With DFT (r2SCAN), we obtain for tetragonal Ti$_3$Au$_2$In in P4/mmm an energy above hull of 42 meV/atom, a cohesive energy of 4.27 eV/atom, a states at Fermi level of 0.68 per eV per atom, an unenhanced Sommerfeld coefficient of 9.60 mJ/(mol K²), a density of 10.21 g/cm³ and a formation energy with spin-orbit coupling of -0.411 eV/atom. Calculations on orthorhombic Y$_2$PdAg$_3$ in Pmm2 with DFT (r2SCAN) yield an energy above hull of 86 meV/atom, a cohesive energy of 3.89 eV/atom, a states at Fermi level of 0.66 per eV per atom, an unenhanced Sommerfeld coefficient of 9.36 mJ/(mol K²) and a density of 7.79 g/cm³. Calculations on tetragonal Sc$_2$MgTi in P4/mmm with DFT (r2SCAN) yield an energy above hull of 15 meV/atom, a cohesive energy of 3.62 eV/atom, a states at Fermi level of 0.33 per eV per atom, an unenhanced Sommerfeld coefficient of 3.08 mJ/(mol K²) and a density of 3.00 g/cm³. Calculations on orthorhombic Sr$_3$Zn$_3$Al$_2$ in Cmcm with DFT (r2SCAN) yield an energy above hull of 19 meV/atom, a cohesive energy of 2.37 eV/atom, a states at Fermi level of 0.49 per eV per atom, an unenhanced Sommerfeld coefficient of 9.20 mJ/(mol K²) and a density of 4.10 g/cm³. With r²SCAN+rVV10, we obtain for BiCrSe2 in P21/m an energy above hull of 17 meV/atom, a cohesive energy of 3.52 eV/atom, a states at Fermi level of 0.15 per eV per atom, an unenhanced Sommerfeld coefficient of 1.36 mJ/(mol K²), a density of 7.17 g/cm³ and a formation energy with spin-orbit coupling of -0.587 eV/atom. Calculations on tetragonal BaRuP in P4/nmm with r²SCAN+rVV10 yield an energy above hull of 0.0 meV/atom, a cohesive energy of 5.13 eV/atom, a states at Fermi level of 0.59 per eV per atom, an unenhanced Sommerfeld coefficient of 4.20 mJ/(mol K²) and a density of 5.54 g/cm³. Calculations on orthorhombic Ni$_5$Ga$_3$Ge$_2$ in Cmcm with DFT (r2SCAN) yield an energy above hull of 3 meV/atom, a cohesive energy of 4.30 eV/atom, a states at Fermi level of 0.36 per eV per atom, an unenhanced Sommerfeld coefficient of 8.5 mJ/(mol K²) and a density of 8.42 g/cm³. Calculations on Ba3AgAu2 in Cmmm with DFT (r2SCAN) yield an energy above hull of 33 meV/atom, a cohesive energy of 3.22 eV/atom, a states at Fermi level of 0.87 per eV per atom, an unenhanced Sommerfeld coefficient of 12.36 mJ/(mol K²), a density of 7.84 g/cm³ and a formation energy with spin-orbit coupling of -0.577 eV/atom. With DFT (r2SCAN), we obtain for Nb9PdAs7 in P-6 an energy above hull of 36 meV/atom, a cohesive energy of 5.51 eV/atom, a states at Fermi level of 0.43 per eV per atom, an unenhanced Sommerfeld coefficient of 17.2 mJ/(mol K²) and a density of 8.45 g/cm³. Calculations on trigonal ScPd$_2$AgGa$_2$ in P-3m1 with DFT (r2SCAN) yield an energy above hull of 64 meV/atom, a cohesive energy of 4.07 eV/atom, a states at Fermi level of 0.42 per eV per atom, an unenhanced Sommerfeld coefficient of 5.94 mJ/(mol K²) and a density of 8.55 g/cm³. Calculations on tetragonal AgCuPSe$_4$ in I-4 with r²SCAN+rVV10 yield an energy above hull of 45 meV/atom, a cohesive energy of 3.20 eV/atom, a states at Fermi level of 0.88 per eV per atom, an unenhanced Sommerfeld coefficient of 14.49 mJ/(mol K²) and a density of 5.06 g/cm³. With DFT (r2SCAN), we obtain for orthorhombic Ho$_3$CrB$_7$ in Cmcm an energy above hull of 0.0 meV/atom, a states at Fermi level of 0.18 per eV per atom, an unenhanced Sommerfeld coefficient of 4.7 mJ/(mol K²), a density of 8.24 g/cm³ and a net moment without 4f moments of 0.00 μB per formula unit. With DFT (r2SCAN), we obtain for tetragonal TiFeIrZn in I-4m2 an energy above hull of 121 meV/atom, a cohesive energy of 4.90 eV/atom, a states at Fermi level of 0.36 per eV per atom, an unenhanced Sommerfeld coefficient of 3.44 mJ/(mol K²), a density of 10.89 g/cm³ and a formation energy with spin-orbit coupling of -0.405 eV/atom. With DFT (r2SCAN), we obtain for cubic RhPdPtSn in F-43m an energy above hull of 91 meV/atom, a cohesive energy of 4.94 eV/atom, a states at Fermi level of 0.36 per eV per atom, an unenhanced Sommerfeld coefficient of 3.40 mJ/(mol K²), a density of 13.67 g/cm³ and a formation energy with spin-orbit coupling of -0.300 eV/atom. With DFT (r2SCAN), we obtain for monoclinic Eu$_2$MgNbO$_6$ in P2$_1$/c an energy above hull of 0.0 meV/atom, a cohesive energy of 6.19 eV/atom, a states at Fermi level of 1.01 per eV per atom, an unenhanced Sommerfeld coefficient of 23.9 mJ/(mol K²) and a density of 6.96 g/cm³. Calculations on orthorhombic Cu$_3$AuGe in Cmcm with DFT (r2SCAN) yield an energy above hull of 89 meV/atom, a cohesive energy of 3.74 eV/atom, a states at Fermi level of 0.27 per eV per atom, an unenhanced Sommerfeld coefficient of 3.15 mJ/(mol K²), a density of 11.09 g/cm³ and a formation energy with spin-orbit coupling of 0.050 eV/atom.